Mo2Os2N in P63/mmc, (0001) surface, slab: large | r2SCAN meta-GGA | DFT-r2SCAN adsorption energy of atomic nitrogen -1.36 eV | DFT-r2SCAN adsorption energy of atomic oxygen -0.59 eV | r2SCAN adsorption energy of N relative to that of O -0.77 eV